{"formula": "AlFeMn(10-10) slab", "sg": "P63/mmc", "xc": "DFT (r2SCAN)", "specific surface energy [J m⁻²]": 2.3}
{"formula": "Y4SiN3(21-30) slab", "sg": "P63/mmc", "xc": "DFT (r2SCAN)", "specific surface energy [J m⁻²]": 1.4}
{"formula": "hexagonal Al4SiC4(21-30) slab", "xc": "DFT (r2SCAN)", "specific surface energy [J m⁻²]": 2.0}
{"formula": "LuOs2Al10", "sg": "Cmcm", "case": "(110) surface", "xc": "DFT (r2SCAN)", "specific surface energy [J m⁻²]": 1.6}
{"formula": "MgF2", "sg": "Pa-3", "case": "(201) surface", "xc": "DFT (r2SCAN)", "specific surface energy [J m⁻²]": 0.8}
{"formula": "tetragonal BaTiO3", "sg": "P4mm", "case": "(100) surface, ending in half a plane of TiO2 over BaO", "xc": "DFT (r2SCAN)", "specific surface energy [J m⁻²]": 1.2}
{"formula": "chalcopyrite SnCdAs2(102) slab", "xc": "r2SCAN+rVV10", "specific surface energy [J m⁻²]": 0.7}
{"formula": "Magnéli phase V6O11(102) slab", "case": "V2O2-terminated, with O beneath", "xc": "DFT (r2SCAN)", "specific surface energy [J m⁻²]": 1.1}
{"formula": "α-KNO3(011) slab", "sg": "Pnma", "xc": "r2SCAN+rVV10", "specific surface energy [J m⁻²]": 0.2}
{"formula": "Au2BaGeTe4(010) slab", "sg": "I222", "case": "d_slab = 4.0 Å", "xc": "optPBE-vdW", "remark": "doubtful: it includes the strain energy of another functional's geometry", "specific surface energy [J m⁻²]": 0.3}
{"formula": "Al2Ir3Ti(10-13) slab", "sg": "P-3m1", "xc": "DFT (r2SCAN)", "specific surface energy [J m⁻²]": 1.8}
{"formula": "Ca4Sr3Ba2(100) slab", "sg": "C2/m", "case": "d_slab = 8.3 Å", "xc": "HISS+SOC", "remark": "doubtful: it includes the strain energy of another functional's geometry", "specific surface energy [J m⁻²]": 0.4}
{"formula": "Ge2Te2S(150) slab", "sg": "Cmc21", "case": "Ge2TeS-terminated, with 2 Te beneath", "xc": "r2SCAN+rVV10", "specific surface energy [J m⁻²]": 0.3}
{"formula": "Mg2Au3Al", "sg": "Cmmm", "case": "(130) surface, ending in half a plane of Au over Au and Mg2Al", "xc": "DFT (r2SCAN)", "specific surface energy [J m⁻²]": 1.2}
{"formula": "cubic Laves phase Co2Hf(311) slab", "xc": "DFT (r2SCAN)", "specific surface energy [J m⁻²]": 2.5}
{"formula": "FeHfGe(001) slab", "sg": "P4/nmm", "case": "d_slab = 18.7 Å", "xc": "MACE-MPA-0 (machine-learned potential)", "specific surface energy [J m⁻²]": 1.2}
{"formula": "SnHgTl2Se4(100) slab", "sg": "I-42m", "case": "terminated by 2 Se, with Tl2HgSn beneath", "xc": "r2SCAN+rVV10", "specific surface energy [J m⁻²]": 0.3}
{"formula": "Li6CuGa2", "sg": "R-3m", "case": "(11-20) surface", "xc": "DFT (r2SCAN)", "specific surface energy [J m⁻²]": 0.8}
{"formula": "GaNbNi2(10-11) slab", "sg": "P63/mmc", "xc": "DFT (r2SCAN)", "specific surface energy [J m⁻²]": 2.5}
{"formula": "NiGdC2(102) slab", "sg": "Amm2", "xc": "DFT (r2SCAN)", "specific surface energy [J m⁻²]": 1.6}
{"formula": "FeMn3(110) slab", "sg": "Pmmm", "xc": "DFT (r2SCAN)", "specific surface energy [J m⁻²]": 1.8}
{"formula": "BeMgSe2(101) slab", "sg": "I-42d", "xc": "DFT (r2SCAN)", "specific surface energy [J m⁻²]": 0.7}
{"formula": "ZnAcAsO(100) slab", "sg": "P4/nmm", "case": "d_slab = 6.2 Å", "xc": "DFT (r2SCAN)", "specific surface energy [J m⁻²]": 0.9}
{"formula": "W3Se5S5", "sg": "P21", "case": "(001) surface", "xc": "r2SCAN+rVV10", "specific surface energy [J m⁻²]": 0.1}